With DFT-r2SCAN, we obtain for La4TiN5 [I4] a V<sub>zz</sub>(La) of -11.7 ×10²¹ V/m², a η<sub>Q</sub>(La) of 0.55, a magnitude of the La quadrupole coupling constant of 58.3 MHz, a position of the highest-frequency peak in the lanthanum NQR spectrum of 12.1 MHz, a V<sub>zz</sub>(Ti) of 2.37 ×10²¹ V/m² and a η<sub>Q</sub>(Ti) of 0.00. With DFT-r2SCAN, we obtain for SrLa<sub>2</sub>YIr [#123] a V<sub>zz</sub>(Y) of -16.7 ×10²¹ V/m² and a η<sub>Q</sub>(Y) of 0.00. Calculations on LaRhIrSi<sub>2</sub> [#119] with DFT-r2SCAN yield a V<sub>zz</sub>(Si) of 1.91 ×10²¹ V/m² and a η<sub>Q</sub>(Si) of 0.29. With DFT-r2SCAN, we obtain for SrCaRh<sub>2</sub>Zn [#44] a V<sub>zz</sub>(Sr) of -6.38 ×10²¹ V/m², a η<sub>Q</sub>(Sr) of 0.29, a magnitude of the Sr quadrupole coupling constant of 47.1 MHz, a position of the highest-frequency peak in the strontium NQR spectrum of 7.79 MHz, a V<sub>zz</sub>(Ca) of -2.85 ×10²¹ V/m² and a η<sub>Q</sub>(Ca) of 0.76. Calculations on Pd<sub>12</sub>Zn<sub>3</sub>As [#123] with DFT-r2SCAN yield a V<sub>zz</sub>(As) of 1.90 ×10²¹ V/m², a η<sub>Q</sub>(As) of 0.00, a magnitude of the As quadrupole coupling constant of 14.3 MHz and a position of the highest-frequency peak in the arsenic NQR spectrum of 7.15 MHz. With DFT-r2SCAN, we obtain for Li4UTi3S8 [R-3m] a V<sub>zz</sub>(Ti) of 4.06 ×10²¹ V/m², a η<sub>Q</sub>(Ti) of 0.22, a magnitude of the Ti quadrupole coupling constant of 24.2 MHz and a position of the highest-frequency peak in the titanium NQR spectrum of 5.17 MHz. With r2SCAN+U+rVV10, we obtain for CrP<sub>5</sub>O<sub>15</sub> [#11] a V<sub>zz</sub>(Cr) of 6.15 ×10²¹ V/m², a η<sub>Q</sub>(Cr) of 0.85, a magnitude of the Cr quadrupole coupling constant of 22.3 MHz and a position of the highest-frequency peak in the chromium NQR spectrum of 12.4 MHz. Calculations on C<sub>6</sub>H<sub>4</sub>BrNO<sub>2</sub>Pb [#15] with r2SCAN+rVV10 yield a V<sub>zz</sub>(N) of -6.31 ×10²¹ V/m², a η<sub>Q</sub>(N) of 0.21, a magnitude of the N quadrupole coupling constant of 3.12 MHz, a position of the highest-frequency peak in the nitrogen NQR spectrum of 2.50 MHz, a V<sub>zz</sub>(Pb) of -11.4 ×10²¹ V/m² and a η<sub>Q</sub>(Pb) of 0.63. Calculations on K<sub>2</sub>ZrS<sub>3</sub> [#63] with r2SCAN+rVV10 yield a V<sub>zz</sub>(K) of -1.40 ×10²¹ V/m², a η<sub>Q</sub>(K) of 0.56, a magnitude of the K quadrupole coupling constant of 2.04 MHz, a position of the highest-frequency peak in the potassium NQR spectrum of 1.07 MHz, a V<sub>zz</sub>(Zr) of 3.51 ×10²¹ V/m² and a η<sub>Q</sub>(Zr) of 0.62. Calculations on Yb<sub>5</sub>Ni<sub>4</sub>Sn<sub>10</sub> [#127] with DFT-r2SCAN yield a V<sub>zz</sub>(Ni) of -2.89 ×10²¹ V/m², a η<sub>Q</sub>(Ni) of 0.25, a magnitude of the Ni quadrupole coupling constant of 11.3 MHz and a position of the highest-frequency peak in the nickel NQR spectrum of 5.73 MHz. Calculations on orthorhombic antiperovskite Ca<sub>3</sub>GeO [#62] with DFT-r2SCAN yield a V<sub>zz</sub>(Ge) of -1.72 ×10²¹ V/m², a η<sub>Q</sub>(Ge) of 0.80, a magnitude of the Ge quadrupole coupling constant of 8.16 MHz, a position of the highest-frequency peak in the germanium NQR spectrum of 1.29 MHz, a V<sub>zz</sub>(O) of 0.062 ×10²¹ V/m² and a η<sub>Q</sub>(O) of 0.87. With r2SCAN+U, we obtain for BaV<sub>7</sub>O<sub>9</sub> [#123] a V<sub>zz</sub>(Ba) of 1.23 ×10²¹ V/m², a η<sub>Q</sub>(Ba) of 0.00, a magnitude of the Ba quadrupole coupling constant of 7.01 MHz and a position of the highest-frequency peak in the barium NQR spectrum of 3.51 MHz.